Simulation summary

Task: estimate the DFT (r2SCAN) result for PbHg2SeTe2 [Cm].
Answer: mean distance from the Hg site to its 4 nearest neighbours 2.801 Å